First-principles data

At the r²SCAN+U level, Fe3Li5Si2O10 (P-1) shows a unit cell volume (Z = 1) of 168.8 Å³.
According to r2SCAN, RhPrGe (Pnma) has a volume of the unit cell (12 atoms) of 244.0 Å³ and a volume per atom of 20.33 Å³.
At the rSCAN level, ScCa2N3 (Immm) shows a cell volume of 164.7 Å³, a number of formula units Z of 2 and a volume per atom of 13.73 Å³.
At the PBEsol level, RhYGe (Pnma) shows a unit cell volume of 218.8 Å³ and a number of atoms in the cell of 12.
At the LDA level, BaSbO3 (R-3) shows a unit cell volume (hexagonal axes, Z = 6) of 441.4 Å³.
According to PBEsol, L10 PtCo has a cell volume V (2 atoms) of 25.90 Å³.
According to MACE-MPA-0+D3(BJ) (machine-learned potential), InLaTe3 (P3m1) has a unit cell volume of 184.5 Å³ and a number of formula units Z of 1.
At the PBE level, Sn2Cu2AuAg3 (Amm2) shows a cell volume V of 291.1 Å³, a number of atoms in the cell of 16 and a volume per atom of 18.19 Å³.